Simulation summary

Formula  Space group  System  Functional  Logarithmic mean energy of the phonons that couple in r2SCAN, with any correction for spin-orbit coupling [meV]  London penetration depth without defects in r2SCAN, with any correction for spin-orbit coupling [nm]  Coherence length without defects in r2SCAN, with any correction for spin-orbit coupling [nm]  Spread of the superconducting gap over the Fermi surface in r2SCAN, with any correction for spin-orbit coupling [%]  Product of λ and the phonons' mean square energy in r2SCAN, with any correction for spin-orbit coupling [meV²]
ZrTi3N4  Cmmm  spin-orbit: if heavy  r²SCAN  29.8  37  39  35  1196